Computed values

formula, space group, case, functional, remark, result
Sb2TeSe4, C2/m, -, DFT (LDA), doubtful: the cell and its end members may not have kept one structure, Sb2Te5–Sb2Se5 mixing energy (C2/m endmembers as reference) -46.64 meV/atom
m-NbLaO4, -, "interstitial hydrogen atom (H(i)), optimal growth conditions for forming the defect", r²SCAN with HSE06 band edges, -, defect formation enthalpy with the Fermi energy at midgap 0.47 eV
cubic pyrochlore Y2Ge2O7, -, "interstitial hydrogen atom (H(i)), optimal growth conditions for forming the defect", r²SCAN with HSE06 band edges, -, defect formation enthalpy with the Fermi energy at midgap 0.99 eV
Al5GaInP7, R3m, -, DFT (PBEsol), -, bulk modulus B 83 GPa
Sc6GeAs3S2, C2/m, -, DFT (r2SCAN), -, "plasma energy ħω_p 3.30 eV; root-mean-square Fermi velocity 6.32 ×10⁵ m/s; ρ·λ 30.4 ×10⁻¹⁶ Ω m²; min. plasma freq. 2.90 eV; ωp,max 3.57 eV; ρλ product along the best axis 26.5 ×10⁻¹⁶ Ω m²"
Au2Pd3Pt, P4/mmm, "neutral palladium-on-gold antisite (Pd(Au)), supercell size: 24 atoms, reference: pure elements", PET-MAD-S 1.6 (machine-learned potential), -, formation energy E_f 0.17 eV
hexagonal Al2CaO4, -, -, DFT (r2SCAN), -, mean Bader basin volume V_Bader of Ca 12.7 Å³; mean Bader basin volume V_Bader of Al 3.5 Å³; mean Bader basin volume V_Bader of O 17.4 Å³
BiSnCs, P63mc, -, r²SCAN+rVV10, -, shear modulus 12.2 GPa; modulus of elasticity 31.1 GPa; Poisson's ratio 0.27; theoretical density 5.96 g/cm3; modulus of hydrostatic compression 22.5 GPa; universal anisotropy index (5G_V/GR + KV/KR − 6) 0.22
BeMgSe2, I-42d, "erbium dopant on a magnesium site (Er(Mg)), optimal growth conditions for forming the defect", r²SCAN with HSE06 band edges, further charges may be stable, formation energy in the +1 charge state with the Fermi level at the valence band maximum -0.68 eV; formation energy in the 0 charge state with the Fermi level at the valence band maximum 2.41 eV; formation energy in the -1 charge state with the Fermi level at the valence band maximum 6.09 eV; formation energy in the -2 charge state with the Fermi level at the valence band maximum 10.44 eV
a-(SiO2)0.489(Nb2O5)0.237(Ta2O5)0.201(PbO)0.072, -, -, r²SCAN+rVV10, a learned potential made the glass, harmonic heat capacity at 500 K 0.504 J g⁻¹ K⁻¹; harmonic heat capacity at 600 K 0.527 J g⁻¹ K⁻¹
V2ZrO5, Pnma, -, r²SCAN+U, -, maximum on-site magnetic moment 1.45 μ_B; magnetisation μ0M 0.00 T; energetic preference for ferromagnetism over the lowest-lying alternative ordering -24 meV per magnetic atom
Ni2Y6N, P21/c, -, DFT (r2SCAN), -, mean Bader basin volume V_Bader of Y 19.8 Å³; mean Bader basin volume V_Bader of Ni 34.4 Å³; mean Bader basin volume V_Bader of N 16.1 Å³